Computed values

Formula, Symmetry, Case, Theory, Surface energy γ [J/m²]
YSc₂Te₄(201̄), C2/m, "Te-terminated, with Sc beneath", r2SCAN+rVV10, 0.38